Q: What does DFT-r2SCAN give for Sm3GaO6 [Cmc21]?
A: The G is 61.2 GPa, the elastic modulus (E) is 161 GPa, the negative ratio of transverse to axial strain is 0.31, the density ρ is 7.19 g/cm^3, the bulk modulus under hydrostatic loading is 144 GPa and the universal anisotropy is 0.30.

Q: What does DFT-r2SCAN give for Zr$_{4}$VFe$_{5}$ [P4/mmm]?
A: The NN V–Fe separation is 2.62 Å and the NN Zr–Fe separation is 2.74 Å.